When a strontium vacancy (VSr) in monoclinic Sr<sub>2</sub>Zr<sub>3</sub>O<sub>8</sub> (C2/m) is calculated with r²SCAN with HSE06 band edges, the emission linewidth at 300 K for electron capture by the -1 charge state is 0.76 eV.
We ran r²SCAN with HSE06 band edges on magnesium substituting for indium (MgIn) in orthorhombic lanthanum indium oxide and found that its emission linewidth at 300 K for electron capture by the 0 charge state is 0.57 eV.